[HSE06 with spin–orbit coupling] Ge/Hg0.25Zn0.75S0.5Te0.5 heterojunction, coherently strained to (110)-oriented GaAs0.8125Sb0.1875: hole barrier from Ge into Hg0.25Zn0.75S0.5Te0.5 = 0.856 eV, calculated band gap Eg of Ge = 0.429 eV, calculated band gap Eg of Hg0.25Zn0.75S0.5Te0.5 = 1.54 eV